Simulation summary

r2SCAN + SOC gives CsSeS (space group P-1) a valence spin splitting of 0.00 meV, a valence spin splitting coefficient α of 0.00 eV Å, a conduction spin splitting of 0.00 meV and a conduction spin splitting coefficient α of 0.00 eV Å.